orthorhombic ZrPdSi (Pnma, No. 62) by DFT-r2SCAN -> real relative permittivity (n² − k²) at 633 nm 1.8, imaginary part of the dielectric function at 633 nm 24
tetragonal YZr2Ru3 (P4/mmm, No. 123) by DFT-r2SCAN -> real relative permittivity (n² − k²) at 633 nm 0.44, imaginary part of the dielectric function at 633 nm 20
AgGa3Sn (P21/m) by DFT-r2SCAN -> real relative permittivity (n² − k²) at 633 nm -29, imaginary part of the dielectric function at 633 nm 25
tetragonal TaNi7P2 (I4/mmm, No. 139) by DFT-r2SCAN -> real relative permittivity (n² − k²) at 633 nm -4.6, imaginary part of the dielectric function at 633 nm 24